DFT results

Formula, Space group, Method, Result
Co16Al15B, "P2/c, No. 13", DFT-r2SCAN, cell volume V 712.3 Å³; number of atoms in the cell 64
PrAu2Ga2, "P4/nmm, No. 129", DFT-r2SCAN, cell volume V (Z = 2) 204.3 Å³; volume per atom 20.43 Å³
Rb2VO(P2O7), "Pnma, No. 62", r2SCAN+U, cell volume V (52 atoms) 857.5 Å³
Mg2CuGe, F-43m, rSCAN, cell volume V 272.9 Å³; number of atoms in the cell 16
LiAlSe2, "Aem2, No. 39", DFT (LDA), cell volume V 712.2 Å³; number of atoms in the cell 32
Ga2AlB2As5, "Cm, No. 8", r2SCAN+D3(BJ), cell volume V 372.1 Å³; number of atoms in the cell 20
Cs3In2I7, "I4/mmm, No. 139", r2SCAN+rVV10, cell volume V 1122 Å³; number of formula units Z 2; volume per atom 46.74 Å³
TaTc2As, Fm-3m, DFT-r2SCAN, cell volume V (Z = 4) 238.2 Å³; volume per atom 14.89 Å³
SiGe, "R-3m, No. 166", DFT-PBE, cell volume V (hexagonal axes) 265.1 Å³; number of atoms in the cell 12
Rb5CuO2Te, "P4/mmm, No. 123", DFT-r2SCAN, cell volume V (9 atoms) 296.5 Å³; volume per atom 32.94 Å³
CaCdPb2, P4/mmm, DFT-PBEsol, cell volume V 110.4 Å³; number of atoms in the cell 4; volume per atom 27.61 Å³
SrTiN2, "P4/nmm, No. 129", DFT-r2SCAN, cell volume V (Z = 2) 116.0 Å³; volume per atom 14.49 Å³
Li2AgSb, "F-43m, No. 216", PET-OMAD-S (machine-learned potential), cell volume V 281.0 Å³; number of atoms in the cell 16
NiSO4·H2O, "C2/c, No. 15", DFT-PBE, cell volume V (Z = 4) 357.5 Å³; volume per atom 9.930 Å³
pyrochlore Ca2Ta2O7, -, DFT-PBE, cell volume V 1168 Å³; number of atoms in the cell 88; volume per atom 13.27 Å³
Nb3Au, "Pm-3n, No. 223", TM, cell volume V 140.1 Å³; number of formula units Z 2
Zn2GeSiAs4, "I-42m, No. 121", HSE06+D3, cell volume V 340.5 Å³; number of formula units Z 2
Na2TiCrSe4, P2/m, DFT-PBEsol, cell volume V 164.3 Å³; number of formula units Z 1
GaAl3PAs3, "Pm, No. 6", DFT-r2SCAN, cell volume V 177.7 Å³; number of formula units Z 1; volume per atom 22.21 Å³
Sr2HfSnO6, "I4/m, No. 87", r2SCAN+D3(BJ), cell volume V (Z = 2) 267.0 Å³; volume per atom 13.35 Å³
GaGe, "F-43m, No. 216", DFT-r2SCAN, cell volume V 186.1 Å³; number of atoms in the cell 8; volume per atom 23.26 Å³
Cs3Sb2I9, P-3m1, BLYP, cell volume V (14 atoms) 795.3 Å³
BSe, "Fmm2, No. 42", rev-vdW-DF2, cell volume V 263.7 Å³; number of formula units Z 8
HgO, "P63mc, No. 186", DFT-r2SCAN, cell volume V 68.38 Å³; number of formula units Z 2